Simulation summary

Q: What does r2SCAN give for MgAgAu (Imm2)?
A: The E above hull is 72 meV atom⁻¹, the E_coh is 3.00 eV atom⁻¹, the density of states at the Fermi level is 0.29 per eV per atom, the unenhanced Sommerfeld coefficient γ is 2.07 mJ/(mol K²), the crystallographic density Dx is 10.37 g/cc and the formation energy per atom including spin-orbit coupling is -0.338 eV atom⁻¹.

Q: What does PBEsol+DMFT give for TiZr3Co4 (Pmmm)?
A: The γel is 31.336 mJ/(mol K²).

Q: What does r2SCAN give for Pd2Sn with Pt on 5 of 16 Pd sites and Pb on 2 of 8 Sn sites?
A: The relative formation volume is -10.69 %, the heat of formation (ΔH_form) is -0.4741 eV/atom and the reaction energy for formation from competing phases is 0.0429 eV/atom.

Task: estimate the r²SCAN, harmonic, at constant volume result for double perovskite Ba2MgMoO6.
Answer: isochoric heat capacity at 298 K from r2SCAN harmonic lattice dynamics 199 J/(mol K)

Q: What does PBEsol+DMFT give for a (101)-oriented RhCo surface (I41/amd) (film thickness 13.0 Å)?
A: The γel is 27.12 mJ/(mol K²).

Q: What does r2SCAN give for Y3Co4B4C3 (I4/mmm)?
A: The E above hull is 58 meV atom⁻¹, the E_coh is 6.06 eV atom⁻¹, the density of states at the Fermi level is 0.43 per eV per atom, the unenhanced Sommerfeld coefficient γ is 14.1 mJ/(mol K²) and the crystallographic density Dx is 6.00 g/cc.

Task: estimate the r2SCAN result for Pd-doped Au3In2 (Pd on 6/12 Au sites).
Answer: relative formation volume -2.01 %, heat of formation (ΔH_form) -0.385 eV/atom and reaction energy for formation from competing phases 0.018 eV/atom

Task: estimate the r2SCAN result for Ca3Cu7Al2 (R-3m).
Answer: E above hull 37 meV atom⁻¹, E_coh 3.58 eV atom⁻¹, density of states at the Fermi level 0.38 per eV per atom, unenhanced Sommerfeld coefficient γ 10.7 mJ/(mol K²) and crystallographic density Dx 5.19 g/cc

Q: What does PBEsol+DMFT give for a (11-20)-oriented CuO2Br surface (R-3m) (film thickness 4.7 Å)?
A: The γel is 13.904 mJ/(mol K²).

Q: What does PBEsol+DMFT give for Mn2IrN (P-6m2)?
A: The γel is 17.040 mJ/(mol K²).

Q: What does PBEsol+DMFT give for a (110)-oriented Ta3Mo2Fe surface (P4/mmm) (film thickness 4.5 Å)?
A: The γel is 23.784 mJ/(mol K²).

Task: estimate the r2SCAN result for Sr4Ti3IrO12 (P4/m).
Answer: constant-volume heat capacity at 50 K 68 J/(mol K), constant-volume heat capacity at 100 K 182 J/(mol K), constant-volume heat capacity at 200 K 328 J/(mol K), constant-volume heat capacity at 298 K 398 J/(mol K), constant-volume heat capacity at 600 K 468 J/(mol K) and constant-volume heat capacity at 1000 K 488 J/(mol K)